La3AuAl3 (space group #12)
functional: DFT (r2SCAN)
absorption cross section per unit volume of a small sphere in water from 400 to 700 nm: 19 μm²/μm³
absorption cross section per unit volume of a small sphere in water from 700 to 1350 nm: 5.6 μm²/μm³